Simulation summary

compound; symmetry; method; electric field gradient Vzz at Co [×10²¹ V/m²]; Co-site field-gradient asymmetry parameter; Co NQCC (absolute value) [MHz]; frequency of the uppermost Co NQR line [MHz]; electric field gradient Vzz at In [×10²¹ V/m²]; In-site field-gradient asymmetry parameter
Co₂InTi₃; P4/mmm; DFT (r2SCAN); -0.31; 0.00; 3.17; 0.679; -9.13; 0.00